Computed values

[r2SCAN+rVV10] Gd4CoI5 in P-1: abs(m_spin) on Gd (SOC) = 7.08 Bohr magnetons, abs(m_spin) on Co (SOC) = 1.09 Bohr magnetons
[r²SCAN] tetragonal Cu1 O6 Sb1 Sn1 in P4₂nm: abs(m_spin) on Cu (SOC) = 1.05 Bohr magnetons
[r2SCAN+U] cubic cesium potassium plutonium bromide (Cs₂KPuBr₆) in Fm3̄m: abs(m_spin) on Pu (SOC) = 4.62 Bohr magnetons, net μ_spin (SOC) = 4.85 μB per formula unit
[r²SCAN] orthorhombic lanthanum cobalt antimonide (LaCoSb₃) in Pbcm: abs(m_spin) on Co (SOC) = 0.79 Bohr magnetons, net μ_spin (SOC) = 0.66 μB per formula unit
[r2SCAN+rVV10] monoclinic thallium chromium tin selenide (Tl₂Cr₂SnSe₆) in C2/m: abs(m_spin) on Cr (SOC) = 2.89 Bohr magnetons
[r²SCAN] RbPu(AsO4)2 in P-1: abs(m_spin) on Pu (SOC) = 2.59 Bohr magnetons
[r2SCAN+rVV10] LiTl3Pa2Te6 in C2/m: abs(m_spin) on Pa (SOC) = 0.98 Bohr magnetons
[r²SCAN] tetragonal Cu2 La1 O8 Ra2 Ta1 in P4/mmm: abs(m_spin) on Cu (SOC) = 0.50 Bohr magnetons
[r2SCAN+U+rVV10] orthorhombic Cl1 I2 Ti1 in Amm2: abs(m_spin) on Ti (SOC) = 0.80 Bohr magnetons
[r²SCAN] cubic potassium protactinium uranium oxide (K₄Pa₃UO₁₂) in Im3̄m: abs(m_spin) on U (SOC) = 0.84 Bohr magnetons, net μ_spin (SOC) = 0.94 μB per formula unit
[r²SCAN] monoclinic plutonium titanium oxide (PuTiO₅) in C2/m: abs(m_spin) on Pu (SOC) = 1.63 Bohr magnetons
[r2SCAN+rVV10] monoclinic zirconium niobium telluride (ZrNb₂Te₆) in C2/m: abs(m_spin) on Nb (SOC) = 0.38 Bohr magnetons
[r²SCAN] trigonal As1 O6 Pt1 Zn1 in P3̄1c: abs(m_spin) on Pt (SOC) = 0.19 Bohr magnetons, net μ_spin (SOC) = 0.85 μB per formula unit
[r²SCAN] orthorhombic indium americium niobium oxide (InAm₂NbO₇) in Imma: abs(m_spin) on Am (SOC) = 5.22 Bohr magnetons, net μ_spin (SOC) = 11.70 μB per formula unit
[r2SCAN+U+rVV10] triclinic I8 N1 W2 in P1̄: abs(m_spin) on W (SOC) = 0.62 Bohr magnetons, abs(m_spin) on N (SOC) = 0.39 Bohr magnetons, net μ_spin (SOC) = 1.35 μB per formula unit
[r²SCAN] Fr2AmO3 in Cmc21: abs(m_spin) on Am (SOC) = 4.22 Bohr magnetons, net μ_spin (SOC) = 4.86 μB per formula unit
[r2SCAN+rVV10] orthorhombic manganese tantalum selenide (MnTa₃Se₈) in Imm2: abs(m_spin) on Mn (SOC) = 2.91 Bohr magnetons, net μ_spin (SOC) = 1.27 μB per formula unit
[r²SCAN] monoclinic strontium palladium iridium oxide (Sr₂PdIrO₆) in C2/m: abs(m_spin) on Ir (SOC) = 0.96 Bohr magnetons
[r²SCAN] MnPt2Zn in P4/mmm: abs(m_spin) on Mn (SOC) = 4.06 Bohr magnetons
[r2SCAN+U] cubic strontium lutetium uranium oxide (Sr₂LuUO₆) in Fm3̄m: abs(m_spin) on U (SOC) = 0.82 Bohr magnetons
[r²SCAN] PbOsF6 in P-1: abs(m_spin) on Os (SOC) = 0.94 Bohr magnetons
[r²SCAN] Am5Ru2O12 in C2/m: abs(m_spin) on Am (SOC) = 5.06 Bohr magnetons, abs(m_spin) on Ru (SOC) = 1.00 Bohr magnetons, abs(m_spin) on O (SOC) = 0.12 Bohr magnetons, net μ_spin (SOC) = 24.20 μB per formula unit
[r²SCAN] tetragonal Hf-Mn-Au compound Hf₂MnAu in P4/mmm: abs(m_spin) on Hf (SOC) = 0.39 Bohr magnetons, abs(m_spin) on Mn (SOC) = 3.20 Bohr magnetons
[r²SCAN] tetragonal W-Ni-Pt compound WNi₄Pt₄ in I4/mmm: abs(m_spin) on Ni (SOC) = 0.50 Bohr magnetons, net μ_spin (SOC) = 1.97 μB per formula unit